DFT results

We ran r2SCAN+rVV10 on C7H7N3O (P21/c) and found that its mean Bader charge (C) is 0.24 e, its mean Bader charge (H) is 0.16 e, its mean Bader charge (O) is -1.19 e and its mean Bader charge (N) is -0.53 e.

We ran r2SCAN meta-GGA on skutterudite PrOs4P12 and found that its mean Bader charge (Pr) is 1.80 e, its mean Bader charge (Os) is 0.02 e and its mean Bader charge (P) is -0.16 e.

When rhombohedral La2NiMnO6 is calculated with r2SCAN+U, the mean Bader charge (La) is 2.16 e, the mean Bader charge (Ni) is 1.35 e, the mean Bader charge (Mn) is 1.97 e and the mean Bader charge (O) is -1.27 e.

When Sr6Zn2N (P21/c) is calculated with r2SCAN meta-GGA, the mean Bader charge (Sr) is 1.13 e, the mean Bader charge (Zn) is -2.37 e and the mean Bader charge (N) is -2.07 e.

When NiPd6Cu2 (Fmmm) is calculated with r2SCAN meta-GGA, the mean Bader charge (Ni) is 0.36 e, the mean Bader charge (Pd) is -0.15 e and the mean Bader charge (Cu) is 0.26 e.

We ran r2SCAN+rVV10 on InGa3Sb4 (P-43m) and found that its mean Bader charge (In) is 0.48 e, its mean Bader charge (Ga) is 0.38 e and its mean Bader charge (Sb) is -0.41 e.

We ran r2SCAN meta-GGA on ordered CoGa0.5Al0.5 (P4/mmm) and found that its mean Bader charge (Co) is -1.10 e, its mean Bader charge (Ga) is 0.20 e and its mean Bader charge (Al) is 2.00 e.

When La3Co4Ge4 (C2/m) is calculated with r2SCAN meta-GGA, the mean Bader charge (La) is 1.49 e, the mean Bader charge (Co) is -0.29 e and the mean Bader charge (Ge) is -0.83 e.